First-principles data

La<sub>4</sub>N<sub>3</sub>H (R-3m) was studied in r2SCAN, where its formation energy equals -1.29 eV/atom.

Within r2SCAN+rVV10 with HSE06 band edges, monoclinic Ni<sub>3</sub>Sn<sub>4</sub>(100)/orthorhombic InS(100) (remark: this method failed a lab check: a barrier's change between two metals on one substrate) is found to have an electron barrier of 0.129 eV and a hole barrier of 1.76 eV.

zinc sulphide (R3m) (+3% biaxial strain in the (0001) plane) was studied in PET-OMAD-S (machine-learned potential), where its lowest optical phonon at the zone centre (negative if imaginary) equals 57.39 cm⁻¹.

Within r2SCAN, CaNi<sub>4</sub>Cu (F-43m) is found to have a unscreened plasma energy of free electrons of 3.56 eV, a lowest plasmon of 9.55 eV, a plasmonic quality −ε1/ε2 at 633 nm of 0.28, a sunlight absorbed by an opaque piece of 36 %, a daylight through a 10 nm film of 22 % and a mean interband ε2 from 800 to 2500 nm of 47.

Within r2SCAN+rVV10, amorphous zirconium bismuth lead oxide (Zr<sub>0.5</sub>Bi<sub>0.3</sub>Pb<sub>0.2</sub>O<sub>1.65</sub>) (remark: a learned potential made the glass) is found to have a harmonic heat capacity (100 K) of 0.148 J/(g K), a harmonic heat capacity (150 K) of 0.207 J/(g K), a harmonic heat capacity (200 K) of 0.251 J/(g K), a harmonic heat capacity (250 K) of 0.282 J/(g K), a harmonic heat capacity (300 K) of 0.303 J/(g K) and a harmonic heat capacity (400 K) of 0.330 J/(g K).

L12 Mn<sub>3</sub>Ir was studied in r2SCAN, where its magnetisation with spins free to turn equals 0.00 T and its lead of the lowest order, collinear or not, over parallel spins equals 465 meV per magnetic atom.

Within r2SCAN, with independent particles, Cu<sub>3</sub>AsSeS<sub>3</sub> (Cm) is found to have a film's extinction coefficient k at 365 nm of 1.63 and a film's refractive index n at 365 nm of 2.62.

Within Boltzmann equation in r2SCAN+U, with Se's mass set to 32.1, nickel selenate (Cmcm) (temperature: 300, mass of: Se, mass: 32.1) is found to have a mean width of the phonons, as a share of their frequency, at 300 K by the Boltzmann equation in r2SCAN+U, with one element's mass changed of 1.48 %, a share of the lattice thermal conductivity that is tunnelling between modes at 300 K by the Boltzmann equation in r2SCAN+U, with one element's mass changed of 2.07 %, a share of the heat-carrying phonons' scattering that is by four-phonon collisions at 300 K by the Boltzmann equation in r2SCAN+U, with one element's mass changed of 4.6 % and a free path beyond which half of the heat is carried at 300 K by the Boltzmann equation in r2SCAN+U, with one element's mass changed of 35.3 nm.

YPtP (P-6m2) was studied in r2SCAN+SOC, where its density of states within about 0.2 eV of the Fermi level equals 0.362 states/eV per atom and its mean Fermi velocity equals 5.554 10⁵ m/s.

Within r2SCAN+rVV10, Mg<sub>2</sub>(BO<sub>3</sub>)(OH) (P2<sub>1</sub>) is found to have a static dielectric constant of 4.5.

Hf<sub>4</sub>AgZnN<sub>2</sub> (P-6m2) was studied in HSE06, where its formation energy equals -0.93 eV/atom.

Holes in Zn2P2Se6 (R-3) was studied in r2SCAN + SOC, where its Seebeck coefficient at 300 K (doping 1e+18 per cm³) equals 598 μV/K, its Seebeck coefficient at 300 K (doping 1e+19 per cm³) equals 400 μV/K, its Seebeck coefficient at 300 K (doping 1e+20 per cm³) equals 203 μV/K and its Seebeck coefficient at 300 K (doping 1e+21 per cm³) equals 43 μV/K.

Within r2SCAN+U, CuNiPtO<sub>4</sub> (Imma) is found to have a formation energy of -0.87 eV/atom.

Within r2SCAN, CaAg<sub>6</sub>In<sub>6</sub> (Immm) is found to have a nearest neighbours (Ag–Ag) of 2.86 Å, a nearest neighbours (Ag–In) of 2.88 Å, a nearest neighbours (In–In) of 2.96 Å and a nearest neighbours (Ca–In) of 3.35 Å.

Within r2SCAN+rVV10, Ca<sub>3</sub>HgCl<sub>8</sub> (R-3m) is found to have an electron density of states mass of 0.55 m_e, an effective density of conduction states at 300 K of 1e+19 per cm³, a distance to the next conduction band of 2.85 eV, a hole mass of 2.3 m_e, a hole density of states mass of 9.2 m_e and an effective density of valence states at 300 K of 7e+20 per cm³.

Nb<sub>4</sub>CrCuB<sub>4</sub> (P4/m) was studied in MACE-MPA-0 (machine-learned potential), where its volume equals 11.5 Å³/atom.

TaHf<sub>2</sub>S<sub>4</sub>Te<sub>2</sub> (Cm) was studied in HSE06+D3(BJ), where its computed band gap equals 0.00 eV.

Pb<sub>2</sub>As<sub>3</sub>O<sub>6</sub>Br (P2<sub>1</sub>/m) was studied in r2SCAN, where its electron density of states mass equals 1.5 m_e, its effective density of conduction states at 300 K equals 4.4e+19 per cm³, its distance to the next conduction band equals 0.04 eV, its hole mass equals 3.4 m_e, its hole density of states mass equals 5.2 m_e and its effective density of valence states at 300 K equals 2.9e+20 per cm³.

Mn(OH)Cl (Pnma) was studied in r2SCAN+U+rVV10, where its Curie Weiss temperature equals -12 K.

Within r2SCAN, Ba<sub>3</sub>BN<sub>3</sub> (P4/mmm) is found to have an electrons per atom (filled shells, Ba 5p) of 5.9, a band centre from the valence band top (filled shells, Ba 5p) of -12.82 eV, an electrons per atom (filled shells, B 2p) of 1.5, a band centre from the valence band top (filled shells, B 2p) of -3.92 eV, an electrons per atom (filled shells, N 2p) of 4.5 and a band centre from the valence band top (filled shells, N 2p) of -2.23 eV.

ZrTa<sub>5</sub>C<sub>5</sub> (C2/m) was studied in anisotropic Eliashberg theory in r2SCAN, where its superconducting temperature by anisotropic Eliashberg theory in r2SCAN equals 1.2 K.

Mg4IrPdSi2 (P-6m2) was studied in r2SCAN, where its field gradient Vzz (Pd) equals 6.50 ×10²¹ V/m², its field gradient's asymmetry (Pd) equals 0.00, its quadrupole coupling size (Pd) equals 104 MHz and its highest NQR line (Pd) equals 31.1 MHz.

Sc<sub>2</sub>Os (Pnma) was studied in r2SCAN, where its net magnetic moment equals 0.00 μB/atom.

Within r2SCAN + SOC, tetragonal lead(II,IV) oxide is found to have a r2SCAN gap with the coupling of 1.48 eV. When it is measured, the band gap is 2.25 eV (red lead).